First-principles data

Li2TiTaAl4 (P4/mmm); DFT (PBEsol); cell volume V (Z = 1) 121.4 Å³
In2GaAlO6 (Cm); MACE-MPA-0 (machine-learned potential); cell volume V 245.8 Å³; number of formula units Z 2
La3Se4 (I-43d); r²SCANh; cell volume V (28 atoms) 751.8 Å³
Ni2PdIn3 (Cmmm); CHGNet 0.3.0 (machine-learned potential); cell volume V 223.9 Å³; number of formula units Z 2; volume per atom 18.66 Å³
Ba2LaAl2P4 (C2/m); r²SCAN+rVV10; cell volume V (Z = 2) 459.4 Å³
YCo4Ni (P-6m2); DFT (r2SCAN); cell volume V 82.14 Å³; number of atoms in the cell 6
Sc9Al3O2 (P-3m1); PET-OMat-S (machine-learned potential); cell volume V (Z = 1) 257.4 Å³
Pt3MoSe2Te6 (P3m1); SCAN+rVV10; cell volume V (Z = 1) 292.8 Å³
MgZr2Ta (Cmmm); DFT (PBEsol); cell volume V (Z = 2) 166.4 Å³
antifluorite dirubidium selenide (Fm-3m); r²SCAN+D3(BJ); cell volume V 509.1 Å³; number of formula units Z 4; volume per atom 42.42 Å³
SrTi(AsO4)2 (C2/m); hybrid DFT (HSE06); cell volume V (24 atoms) 337.7 Å³
MgHgSe2 (P-4m2); PET-OMat-S (machine-learned potential); cell volume V 115.2 Å³; number of formula units Z 1